Crystal & Symmetry & System & Theory & Work function φ [eV] \\
\hline
Ti15TaO32 & P-4m2 & (201) surface, ending in 8 O over Ti7Ta & r2SCAN+U & 4.22 \\
hexagonal divanadium nitride & - & (11-21) surface plane & r2SCAN & 4.33 \\
MnNiN$_{2}$ & I-42d & (110) surface plane, film 7.5 angstroms in thickness & PBEsol & 5.14 \\
GdZn$_{3}$ & Pnma & (132) surface plane & r2SCAN & 3.74 \\
Fe$_{3}$Co$_{4}$Ge & P4/mmm & (101) surface plane, outermost layer a half layer of Co, subsurface FeGe & r2SCAN & 4.07 \\
NiPt$_{3}$ & I4/mmm & (001) surface plane, outermost layer NiPt, subsurface 2 Pt & r2SCAN & 5.35 \\
CaAu$_{3}$Al$_{7}$ & R-3c & (10-11) surface plane, outermost layer AuAl, subsurface Ca & r2SCAN & 3.85 \\
YNiIn & P-62m & (11-21) surface plane, outermost layer NiIn, subsurface Y & r2SCAN & 4.03 \\